r2SCAN+D4 run on Bi2SbTe3 [P-3m1] finished: net moment = 0.00 μB/formula unit
HSE run on Mg2FeNiF8 [Immm] (remark: another spin order may be lower) finished: net moment = 6.0 μB/formula unit
optB88-vdW run on Eu2O2(SO4) (europium oxysulfate) [C2/c] finished: net moment = 12.00 μB/formula unit
r2SCAN+U run on Na2MoO3(SeO3) [P2_13] finished: net moment = 0.00 μB/formula unit
r2SCAN+D4 run on Sb4As2Te3 [P-3m1] finished: net moment = 0.00 μB/formula unit
LDA run on HFeSe2 [Cmcm] (remark: another spin order may be lower) finished: net moment = 1.04 μB/formula unit
r²SCAN run on IrB (iridium monoboride) [P6_3/mmc] finished: net moment = 0.00 μB/formula unit
r²SCAN run on double perovskite NaGdMgWO6 finished: net moment = 0.00 μB/formula unit
r2SCANh run on ScMg3Al5C6 [P31m] finished: net moment = 0.00 μB/formula unit
r2SCAN+U run on LiMn(O2)(PO4) [P4_2/m] finished: net moment = 0.00 μB/formula unit
r²SCAN run on Ca3MgS4 [Cmmm] finished: net moment = 0.00 μB/formula unit
HSE run on BaHo2PdO5 [P4/mbm] (remark: other calculations of this phase find no net moment) finished: net moment = 8.00 μB/formula unit
r²SCAN run on Sc2Bi [P4/nmm] finished: net moment = 0.47 μB/formula unit
r²SCAN run on Rh2FeIn [P4/mmm] finished: net moment = 0.00 μB/formula unit
r2SCAN+rVV10 run on Ba7Bi3O2 [I4/mmm] finished: net moment = 0.00 μB/formula unit
r²SCAN run on CaCuP [P6_3/mmc] finished: net moment = 0.00 μB/formula unit